Simulation summary

According to LDA, WTiSi4 in F222 has a volume of the conventional unit cell (Z = 4) of 319.5 Å³.